Simulation summary

Ba$_{4}$SnSb (space group I4mm) was studied in DFT-r2SCAN (remark: the magnetic order is undecided), where its net moment m per formula unit equals 0.68 μ_B. L12 Co$_{3}$Pt was studied in WC, where its net moment m per formula unit equals 5.65 μ_B.